Calculated properties

Within r²SCAN+U, LiFeO₂ in #113 is found to have a unit cell volume of 71.76 Å³ and a number of atoms in the cell of 8.
Within SevenNet-l3i5 (machine-learned potential), Sc₂SiGeO₇ in #8 is found to have a unit cell volume of 271.2 Å³ and a number of formula units Z of 2.
Within WC, Pb2TiNbO6 in P4/mmm is found to have a unit cell volume (Z = 1) of 127.5 Å³.
HfZrTi₂O₈ in #6 was studied in MACE-MPA-0 (machine-learned potential) (remark: doubtful), where its unit cell volume equals 231.8 Å³, its number of atoms in the cell equals 12 and its volume per atom equals 19.32 Å³.